## monoclinic Pd<sub>6</sub>SbAs<sub>2</sub> (C2/m)
r2SCAN results
energy above hull: 101 meV/atom
cohesive energy: 3.96 eV/atom
states at Fermi level: 0.43 per eV per atom
unenhanced Sommerfeld coefficient: 9.18 mJ/(mol K²)
density: 10.23 g/cm³
formation energy with spin-orbit coupling: -0.297 eV/atom

## orthorhombic MnTaTe<sub>2</sub> (Cmce)
r2SCAN+rVV10 results
energy above hull: 145 meV/atom
cohesive energy: 4.53 eV/atom
states at Fermi level: 0.32 per eV per atom
unenhanced Sommerfeld coefficient: 3.00 mJ/(mol K²)
density: 8.44 g/cm³
formation energy with spin-orbit coupling: -0.323 eV/atom